Simulation summary

formula  symmetry  functional  result
ordered Hg₀.₅Cd₀.₅Se₀.₅Te₀.₂₅S₀.₂₅  P1  mBEEF  unit cell volume 239.3 Å³; number of atoms in the cell 8
NaCaP₃O₉  P-1  r2SCAN  unit cell volume (Z = 2) 348.6 Å³; volume per atom 12.45 Å³
CuHgSCl  P2/m  r²SCAN+rVV10  unit cell volume 171.5 Å³; number of formula units Z 2; volume per atom 21.44 Å³
Pt₂Ga₃  P-3m1  r2SCAN  unit cell volume (Z = 1) 81.78 Å³
TaV₂Si₆  C222  revTPSS  unit cell volume 235.6 Å³; number of atoms in the cell 18
D019 WIr₃  -  MACE-MPA-0 (machine-learned potential)  unit cell volume 117.3 Å³; number of atoms in the cell 8
Ca₃CSe  Imm2  r2SCAN  unit cell volume (Z = 6) 816.9 Å³
ThHg3  P63/mmc  r2SCAN  unit cell volume 199.0 Å³; number of formula units Z 2